MgHg$_2$Se$_2$S in Cmc2$_1$ / r²SCAN+rVV10 / isochoric heat capacity (50 K) 62.4 J/(mol K) / isochoric heat capacity (100 K) 101.4 J/(mol K) / isochoric heat capacity (200 K) 132.0 J/(mol K) / isochoric heat capacity (298 K) 141.0 J/(mol K) / isochoric heat capacity (600 K) 147.6 J/(mol K) / isochoric heat capacity (1000 K) 148.8 J/(mol K)
TmAl3 in Pm-3m / DFT (r2SCAN) / vibrational entropy (50 K) 6.4 J/(mol K) / vibrational entropy (100 K) 28.8 J/(mol K) / vibrational entropy (200 K) 75.6 J/(mol K) / vibrational entropy (298 K) 110.0 J/(mol K) / vibrational entropy (600 K) 176.4 J/(mol K) / vibrational entropy (1000 K) 226.8 J/(mol K)
HfRu2Si in Fm-3m / DFT (r2SCAN) / lowest optical phonon at the zone centre (negative if imaginary) 197.8 cm⁻¹ / mean linear thermal expansion coefficient at 300 K 6.700 10⁻⁶/K / mean Grüneisen parameter at 300 K 1.916 / heat capacity at constant pressure at 300 K 92.52 J/(mol K) / entropy at 298.15 K 110.36 J/(mol K)
LuTh3Cr8Al6C6 in Cm, double counting: fixed, bands: pbesol, kelvin: 600 / PBEsol+DMFT at 600 K with a fixed double counting / magnetic ions' share of the states at the poorer edge of the gap by DMFT, taken as 0 if there is no gap or a wide band sets it 0.00 % / electronic heat capacity coefficient by DMFT 96 mJ/(mol K²)
La2RhPd3Sn4 in P-4m2 / DFT (r2SCAN) / energy above hull 17 meV/atom / cohesive energy 4.70 eV/atom / states at Fermi level 0.60 per eV per atom / unenhanced Sommerfeld coefficient 14.0 mJ/(mol K²) / density 8.66 g/cm³ / formation energy with spin-orbit coupling -0.834 eV/atom
Ti3NiIr2Al3 in P-62m / DFT (r2SCAN) / energy above hull 21 meV/atom / cohesive energy 5.71 eV/atom / states at Fermi level 0.18 per eV per atom / unenhanced Sommerfeld coefficient 3.78 mJ/(mol K²) / density 8.38 g/cm³ / formation energy with spin-orbit coupling -0.853 eV/atom
Mo3Ni3C in Fd-3m / DFT (r2SCAN) / energy above hull 45 meV/atom / cohesive energy 5.54 eV/atom / states at Fermi level 1.10 per eV per atom / unenhanced Sommerfeld coefficient 18.20 mJ/(mol K²) / density 9.53 g/cm³
ordered Ba$_{0.75}$Ca$_{0.25}$Mg$_2$ in R3m / DFT (r2SCAN) / energy above hull 19 meV/atom / cohesive energy 1.91 eV/atom / states at Fermi level 0.99 per eV per atom / unenhanced Sommerfeld coefficient 7.02 mJ/(mol K²) / density 2.74 g/cm³
amorphous Si46N33H21 at 2.543 g/cm³ / r²SCAN+rVV10 (remark: a learned potential made the glass) / vibrational entropy at 300 K 1.32 k_B per atom / zero-point energy 125 meV/atom
glassy Al–Si–B–O (20.9 at.% Al, 9.9 at.% Si, 7.2 at.% B and 62 at.% O) / r²SCAN+rVV10 (remark: a learned potential made the glass) / vibrational entropy at 300 K 1.60 k_B per atom / zero-point energy 102 meV/atom
LaInS$_3$ in Pnma / DFT (r2SCAN) / vibrational entropy (50 K) 17.5 J/(mol K) / vibrational entropy (100 K) 55.5 J/(mol K) / vibrational entropy (200 K) 120.0 J/(mol K) / vibrational entropy (298 K) 165.0 J/(mol K) / vibrational entropy (600 K) 249.0 J/(mol K) / vibrational entropy (1000 K) 311.5 J/(mol K)
CaSc$_2$In$_3$ in P4/mmm / DFT (r2SCAN) / energy above hull 42 meV/atom / cohesive energy 3.41 eV/atom / states at Fermi level 0.67 per eV per atom / unenhanced Sommerfeld coefficient 9.54 mJ/(mol K²) / density 5.44 g/cm³
CeCoGa5 in P4/mmm / DFT (r2SCAN) / energy above hull 7 meV/atom / cohesive energy 3.71 eV/atom / states at Fermi level 0.51 per eV per atom / unenhanced Sommerfeld coefficient 8.33 mJ/(mol K²) / density 7.36 g/cm³
CoNi5 in P4/mmm, +1.5% biaxial strain in the (001) plane / PBEsol+DMFT / electronic heat capacity coefficient γ 123.00 mJ/(mol K²)
VAs in Cmcm / DFT (r2SCAN) / energy above hull 128 meV/atom / cohesive energy 4.30 eV/atom / states at Fermi level 0.54 per eV per atom / unenhanced Sommerfeld coefficient 2.56 mJ/(mol K²) / density 7.05 g/cm³; vs measured: VAs (Pnma): density 6.28 g/cm³
InBi4 in C2/m / r²SCAN+rVV10 / energy above hull 105 meV/atom / cohesive energy 2.48 eV/atom / states at Fermi level 0.51 per eV per atom / unenhanced Sommerfeld coefficient 5.95 mJ/(mol K²) / density 9.39 g/cm³ / formation energy with spin-orbit coupling 0.087 eV/atom
Ti$_6$SiBi$_2$ in P$\bar{6}$2m / DFT (r2SCAN) / energy above hull 0.0 meV/atom / cohesive energy 4.57 eV/atom / states at Fermi level 0.64 per eV per atom / unenhanced Sommerfeld coefficient 13.59 mJ/(mol K²) / density 7.26 g/cm³ / formation energy with spin-orbit coupling -0.398 eV/atom
melt-quenched amorphous FeWB (atomic ratio Fe:W:B = 72:13:15) / DFT (r2SCAN) (remark: a learned potential made the glass) / vibrational entropy at 300 K 3.33 k_B per atom / zero-point energy 43.9 meV/atom
PuZr2N4 in Cmcm / DFT (r2SCAN) / energy above hull 0.0 meV/atom / cohesive energy 6.51 eV/atom / states at Fermi level 0.10 per eV per atom / unenhanced Sommerfeld coefficient 1.75 mJ/(mol K²) / density 8.83 g/cm³ / formation energy with spin-orbit coupling -1.713 eV/atom
ordered SrMg$_{0.5}$Zn$_{1.5}$ in Imm2 / DFT (r2SCAN) / energy above hull 48 meV/atom / cohesive energy 1.78 eV/atom / states at Fermi level 0.72 per eV per atom / unenhanced Sommerfeld coefficient 5.07 mJ/(mol K²) / density 4.00 g/cm³
CsVS$_2$ in C2/c / r²SCAN+rVV10 / isochoric heat capacity (50 K) 36.8 J/(mol K) / isochoric heat capacity (100 K) 58.4 J/(mol K) / isochoric heat capacity (200 K) 80.0 J/(mol K) / isochoric heat capacity (298 K) 89.2 J/(mol K) / isochoric heat capacity (600 K) 96.8 J/(mol K) / isochoric heat capacity (1000 K) 98.8 J/(mol K)
Mg5GaSn6 in Cmmm / DFT (r2SCAN) / energy above hull 139 meV/atom / cohesive energy 2.61 eV/atom / states at Fermi level 0.38 per eV per atom / unenhanced Sommerfeld coefficient 10.7 mJ/(mol K²) / density 5.35 g/cm³ / formation energy with spin-orbit coupling -0.025 eV/atom
Ni3RhIr2 in Fddd / DFT (r2SCAN) / energy above hull 11 meV/atom / cohesive energy 5.61 eV/atom / states at Fermi level 1.13 per eV per atom / unenhanced Sommerfeld coefficient 15.96 mJ/(mol K²) / density 14.92 g/cm³ / formation energy with spin-orbit coupling -0.017 eV/atom
GeSb4Se4 in P-3m1 / r²SCAN+rVV10 / energy above hull 36 meV/atom / cohesive energy 3.07 eV/atom / states at Fermi level 0.014 per eV per atom / unenhanced Sommerfeld coefficient 0.27 mJ/(mol K²) / density 5.94 g/cm³ / formation energy with spin-orbit coupling -0.174 eV/atom